Computed values

SnAuTi4N2 [P-6m2]
functional: r2SCAN
unscreened plasma frequency: 3.22 eV
root-mean-square Fermi velocity: 3.52 ×10⁵ m/s
ρλ: 18.8 ×10⁻¹⁶ Ω m²
lowest free-carrier plasma energy: 1.61 eV
largest principal plasma frequency: 3.77 eV
resistivity–mean free path product along the best axis: 14.0 ×10⁻¹⁶ Ω m²

AlInCu2S4 [I-4]
functional: the study of doping limits (r2SCAN, against HSE06's band edges)
n-type doping limit (E_CBM − E_F): 0.48 eV
p-type pinning level E_pin − E_VBM: -0.09 eV

4H SiC (0001)B grown on R-3m Ba3Nb2O8 (0001), fit 2
functional: r2SCAN+rVV10
work of separation W_sep: 1.97 J/m^2
d_min (film–substrate): 1.64 Å

PtRb2Se2 [Immm], biaxially strained by +2.4% in the (100) plane
functional: PBEsol
calculated E_g: 0.93 eV

Al7AuSr2 [P-4m2]
functional: r2SCAN
unscreened plasma frequency: 4.02 eV
root-mean-square Fermi velocity: 7.55 ×10⁵ m/s
ρλ: 24.6 ×10⁻¹⁶ Ω m²
lowest free-carrier plasma energy: 1.60 eV
largest principal plasma frequency: 4.79 eV
resistivity–mean free path product along the best axis: 17.8 ×10⁻¹⁶ Ω m²

Hf7Sr2O16 [R-3]
functional: r2SCAN
calculated smallest direct band-gap energy E_g,dir: 5.28 eV

VGaO4 [Cmcm]
functional: r2SCAN
S-wave velocity of the polycrystalline material: 3.772 km/s
Debye temperature from elastic wave velocities: 552.8 K

RhScTe [F-43m], biaxially strained by +2.25% in the (001) plane
functional: r2SCAN
wavenumber of the lowest-lying optical phonon at the Brillouin zone centre (negative if imaginary): 155.4 cm^-1

InAu3Mg2 [P4/mmm]
functional: r2SCAN
real part of the dielectric constant at a wavelength of 633 nm: -29
imaginary part of the relative permittivity at 633 nm: 16

Al2C3N6 [R-3c], Co replacing Al
functional: r2SCAN with HSE06 band edges
luminescence band width at room temperature for capture of an electron by the defect with charge +1: 0.57 eV

ordered Cd0.5Zn0.5Se [P3m1]
functional: PBEsol
wavenumber of the lowest-lying optical phonon at the Brillouin zone centre (negative if imaginary): 23.44 cm^-1
orientation-averaged phonon thermal conductivity at room temperature: 4.204 W/m·K
basal-plane (⊥ c) lattice thermal conductivity at room temperature: 4.593 W/m·K
orientation-averaged phonon thermal conductivity at room temperature for isotopically pure material: 4.306 W/m·K

LiSH [Pmc21]
functional: r2SCAN
E_hull: 0.0 meV atom⁻¹
cohesive energy (E_coh): 3.16 eV per atom
volumetric mass density: 1.41 g/cm³
experiment: LiSH (P42/mmc): density = 1.38 g/cm³

Na2S·5H2O [Cmcm]
functional: r2SCAN+rVV10
E_hull: 0.0 meV atom⁻¹
cohesive energy (E_coh): 3.52 eV per atom
volumetric mass density: 1.66 g/cm³
experiment: density = 1.58 g/cm³

glassy Si52N38O10 (2.454 g/cc)
functional: r2SCAN+rVV10
remark: a learned potential made the glass
calculated pressure: -3.7 GPa

TbGa6 [P4/nbm]
functional: r2SCAN
ε_2 at 0.5 eV excluding the intraband (Drude) term: 29
ε_2 at 0.75 eV excluding the intraband (Drude) term: 38
ε_2 at 1 eV excluding the intraband (Drude) term: 43
ε_2 at 1.25 eV excluding the intraband (Drude) term: 44
ε_2 at 1.5 eV excluding the intraband (Drude) term: 45
ε_2 at 2 eV excluding the intraband (Drude) term: 36

YHBrI [P63mc], sheet, 1 ML
functional: HISS
calculated E_g: 4.79 eV